Formula	Symmetry	Functional	Remark	Maximum zone-center phonon frequency (no LO-TO splitting) [1/cm]
PtRu2O6	P-3m1	r2SCAN meta-GGA	without LO-TO splitting	735